DFT results

CrFeLi$_{2}$O$_{4}$ (space group C2/m, monoclinic) | r²SCAN+U | OH adsorption free energy: 1.47 eV | overpotential for the oxygen evolution reaction (OER): 0.80 V | free energy change from *OH to *O: 2.03 eV